Calculated properties

compound  space group  method  result
Al1 In1 P2  Pmm2  PET-MAD-S 1.6 (machine-learned potential)  volume of the conventional unit cell 275.9 Å³; number of formula units Z 3; volume per atom 22.99 Å³
Hf1 I1 P1  P3m1  LDA  unit cell volume 75.64 Å³; number of atoms in the cell 3